Simulation summary

Task: estimate the optB86b-vdW result for low-temperature germanium disulphide in Fdd2.
Answer: unit-cell volume 1827 Å³, number of formula units Z 24 and volume per atom 25.37 Å³

Task: estimate the r2SCAN+rVV10 result for Ba2UCu2As4 in C2/m.
Answer: volume of the conventional unit cell (Z = 2) 445.3 Å³

Q: What does SevenNet-0 (machine-learned potential) give for Zn2SnPbAs4 in Ama2?
A: The volume of the conventional unit cell (Z = 4) is 873.0 Å³.

Q: What does CHGNet 0.3.0 (machine-learned potential) give for A15 Mo3Al in Pm-3n?
A: The volume of the conventional unit cell (8 atoms) is 124.3 Å³ and the volume per atom is 15.54 Å³.

Task: estimate the r2SCAN+SOC result for Mg3AuGa3Ge2 in P-62m.
Answer: conventional cell volume (Z = 1) 163.3 Å³ and volume per atom 18.14 Å³

Q: What does r2SCAN+rVV10 give for InAlN2 in Pmc21?
A: The volume of the conventional unit cell is 101.5 Å³ and the number of formula units Z is 2.

Task: estimate the BEEF-vdW result for CaCu2InS4 in I-42m.
Answer: cell volume V (Z = 2) 332.0 Å³

Q: What does r2SCAN+U give for cubic double perovskite Sr2CrSbO6?
A: The unit cell volume (40 atoms) is 490.8 Å³ and the volume per atom is 12.27 Å³.

Q: What does HSE06+D3(BJ) give for Au2H2SeS in Cm?
A: The unit cell volume is 222.5 Å³ and the number of formula units Z is 2.

Task: estimate the LDA result for Ga5As4Sb in I-4.
Answer: conventional cell volume 464.8 Å³ and number of atoms in the cell 20

Q: What does vdW-DF3-opt2 give for L12 NbRh3?
A: The cell volume V (Z = 1) is 57.88 Å³.

Q: What does r2SCAN give for CsMo6Se7 in R-3?
A: The conventional cell volume (hexagonal axes, Z = 6) is 2063 Å³.

Task: estimate the SevenNet-0 (machine-learned potential) result for KCsAl2Si2 in P4mm (remark: doubtful: it relaxed to a cell whose proportions differ from the given one's by over 8%).
Answer: volume of the unit cell (6 atoms) 191.4 Å³

Task: estimate the PBE result for SiSn in P-3m1.
Answer: unit-cell volume 109.9 Å³ and number of formula units Z 2

Task: estimate the mBEEF result for Cs2MgCdSb2 in P-4m2.
Answer: unit cell volume 224.8 Å³ and number of atoms in the cell 6

Task: estimate the r2SCAN+rVV10 result for AuAlBr5 in C2/c.
Answer: conventional cell volume 870.5 Å³ and number of formula units Z 4